First-principles data

Within r2SCAN+rVV10, C19H16ClNO (space group P-1) is found to have a hole mass m_h at 6 degrees from [101] of 0.87 m_0, a hole mass m_h at 22 degrees from [11−1] of 4.4 m_0 and a hole mass m_h at 20 degrees from [1−10] of 7.1 m_0.
Rb2Pb2Te2S (space group C2/m) was studied in r2SCAN+rVV10, where its m* of holes at 15° from the normal to (100) equals 0.30 m_0, its b-axis hole mass m_h,b equals 0.77 m_0 and its hole band mass in a direction inclined at 15° to [001] equals 2.8 m_0.
Within r2SCAN+rVV10, C11H14N3O5P (space group P-1) is found to have a hole mass m_h at 4 degrees from [1−11] of 21 m_0 and a hole mass m_h at 17 degrees from [11−1] of 32 m_0.
Within r2SCAN, Tl2CeO2F2 (space group I4/mmm) is found to have a m_h (∥ ab) of 1.5 m_0 and a hole effective mass along c of 0.58 m_0.
AgIn(SO4)2 (space group C2/m) was studied in r2SCAN, where its hole mass m_h at 13 degrees from [101] equals 4.6 m_0, its b-axis hole mass m_h,b equals 4.9 m_0 and its hole mass m_h at 19 degrees from [10−1] equals 33 m_0.
Li5CuS3 (space group C2/c) was studied in r2SCAN, where its hole effective mass along c equals 0.56 m_0, its b-axis hole mass m_h,b equals 2.1 m_0 and its m_h* normal to the bc plane equals 17 m_0.
Within r2SCAN+U+rVV10, NaMnNpBr6 (space group P-31c) is found to have a hole effective mass along c of 35 m_0.
Within r2SCAN, KPaOS2 (space group P4/mmm) is found to have a m_h (∥ ab) of 0.43 m_0 and a hole effective mass along c of 6.2 m_0.
Within r2SCAN, Na2MnHfS4 (space group P2/m) is found to have a b-axis hole mass m_h,b of 0.77 m_0, a hole mass m_h at 6 degrees from [101] of 2.2 m_0 and a hole mass m_h at 2 degrees from [10−1] of 8.4 m_0.
Within r2SCAN+U+rVV10, FeIBr (space group P-1) is found to have a hole effective mass m_h* at 6° from [100] of 0.54 m_0 and a hole band mass in a direction inclined at 19° to [001] of 2.4 m_0.
Within r2SCAN, freieslebenite AgPbSbS3 is found to have a m* of holes at 19° from the normal to (100) of 0.53 m_0, a b-axis hole mass m_h,b of 1.7 m_0 and a hole band mass in a direction inclined at 19° to [001] of 3.5 m_0.
Within r2SCAN+rVV10, β-glycine (C2H5O2N) (space group P21) is found to have a hole band mass in a direction inclined at 4° to [001] of 1.7 m_0, a m* of holes at 4° from the normal to (100) of 11 m_0 and a b-axis hole mass m_h,b of 19 m_0.
suzukiite (BaVSi2O7) was studied in r2SCAN+U, where its hole effective mass along the a axis equals 13 m_0.
C7H8N2OS2 (space group P-1) was studied in r2SCAN+rVV10, where its hole effective mass along the a axis equals 1.5 m_0 and its hole band mass in a direction inclined at 16° to [001] equals 17 m_0.
Within r2SCAN, Na2LaPuS4 (space group P2/m) is found to have a b-axis hole mass m_h,b of 1.5 m_0 and a hole effective mass along c of 6.6 m_0.
Within r2SCAN+U, Sr2CrTiO6 (space group C2/m) is found to have a m_h* normal to the bc plane of 1.6 m_0, a b-axis hole mass m_h,b of 4.2 m_0 and a hole effective mass along c of 4.4 m_0.